Computed values

tetragonal Ag2InBSe4 in I-4 by G₀W₀@r2SCAN -> G0W0 Fermi surface complexity factor for electrons 0.9, G0W0 electron effective mass along the lightest direction 0.14 m₀, G₀W₀ conduction-band effective mass in the heavy-mass direction 0.14 m₀, assured Fermi surface complexity factor for electrons from G0W0 0.9, assured G0W0 electron DOS effective mass 0.13 m₀